Calculated properties

Formula; Space group; Method; Unit cell volume (Z = 2) [Å³]
neodymium gallium telluride (NdGaTe2); P21/m, no. 11; r²SCAN+rVV10; 225.7